Simulation summary

compound & space group & functional & remark & total magnetic moment [μB/formula unit] \\
\hline
Zn$_{4}$PtO$_{5}$ (zinc platinum oxide) & P4$_{2}$/mmc & r2SCAN & - & 0.00 \\
full-Heusler Rh$_{2}$MnSn & - & PBEsol & in its own antiferromagnetic order & 0.00 \\
rubidium tetrafluoroaluminate (RbAlF$_{4}$) & I4$_{1}$/a & PBE & - & 0.00 \\
VRhGe (vanadium rhodium germanide) & P4/nmm & r2SCAN & - & 0.00 \\
lithium thioantimonate (Li$_{3}$SbS$_{4}$) & Pmn2$_{1}$ & r2SCAN & - & 0.00 \\
YbCoGeH & P4/nmm & r2SCAN & - & 0.31 \\
Cu$_{8}$Cr$_{4}$Ge$_{7}$O$_{24}$ & P$\bar{3}$m1 & r2SCAN+U & - & 0.00 \\
Rb$_{3}$TiSe$_{3}$ (rubidium titanium selenide) & C2/m & r2SCAN+rVV10 & - & 0.00 \\
SbTe$_{3}$ & P$\bar{3}$m1 & optB86b-vdW & - & 0.00 \\
Li$_{2}$CuN (lithium copper nitride) & Pnma & r2SCAN+rVV10 & - & 0.00 \\
CsCl-type hafnium mononitride & - & r2SCAN & - & 0.1 \\
magnetite (Fe3O4) & Fd-3m & HSE06 & - & 4.00 \\
intermetallic Mn$_{2}$NiSn & P4/mmm & r2SCAN & another spin order may be lower & 7.97 \\
Ho$_{2}$IrGe (holmium iridium germanide) & Amm2 & r2SCAN & 4f moments left out & 0.00 \\
monoclinic Cu$_{2}$SiS$_{3}$ & - & HSE06 & - & 0.00 \\
intermetallic FeCo$_{3}$Pd & Imm2 & HSE06 & another spin order may be lower & 9.15 \\
InGe$_{2}$Sb & I$\bar{4}$2d & PBEsol & - & 0.00 \\
TaIrSi & Pnma & r2SCAN+rVV10 & - & 0.00 \\
copper(II) telluride (CuTe) & P3m1 & r2SCAN+D4 & - & 0.00 \\
Na$_{3}$DyCl$_{6}$ (sodium dysprosium chloride) & P2$_{1}$/c & r2SCAN+rVV10 & 4f moments left out & 0.00 \\
CaCo$_{3}$B (calcium cobalt boride) & Pm$\bar{3}$m & r2SCAN & another spin order may be lower & 4.12 \\
NpNi$_{2}$Ge$_{2}$ (neptunium nickel germanide) & P4/mmm & LDA & - & 0.03 \\
CsAlTeS & Cc & r2SCAN+rVV10 & - & 0.00 \\
PbI2 & I-42d & r2SCAN+rVV10 & - & 0.00 \\
SrSiH$_{2}$ & Pnma & r2SCAN & - & 0.00 \\
intermetallic HfTaMoPb & C2/m & r2SCAN & - & 0.00 \\
intermetallic Fe$_{3}$Co$_{2}$Ni & P4/mmm & PBEsol & - & 12.56 \\
Ca$_{2}$Sn$_{2}$As$_{3}$P & C2 & r2SCAN+rVV10 & - & 0.00 \\
MgPt3ZnB & P2_13 & r2SCAN & - & 0.00 \\
EuCuSCl & P4/nmm & r2SCAN & another spin order may be lower & 6.99 \\
intermetallic Cu$_{2}$Al & I4/mmm & r2SCAN & - & 0.00 \\
ScMg$_{3}$TiSb$_{4}$ (scandium magnesium titanium antimonide) & Pmn2$_{1}$ & r2SCAN+rVV10 & - & 1.09 \\